First-principles data

Calculations on NbV5 (P-3m1, No. 164) (+2% strain along the [0001] axis, no transverse cell relaxation) with PBEsol yield a D(E) averaged from about 0.2 eV below to about 0.2 eV above EF of 1.680 states/eV per atom, a total energy per atom referenced to zero strain of 3.826 meV per atom and a uniaxial normal stress (compression negative) of 4.382 GPa. Calculations on Ti3Rh (Cmcm, No. 63) with HSE06 yield a D(E) averaged from about 0.2 eV below to about 0.2 eV above EF of 0.403 states/eV per atom. With LDA, we obtain for La2AsTe (P4/mmm, No. 123) a D(E) averaged from about 0.2 eV below to about 0.2 eV above EF of 0.348 states/eV per atom and an average Fermi velocity of 7.634 10⁵ m/s. Calculations on Hf3SSeTe4 (P3m1, No. 156) with LDA yield a D(E) averaged from about 0.2 eV below to about 0.2 eV above EF of 0.223 states/eV per atom.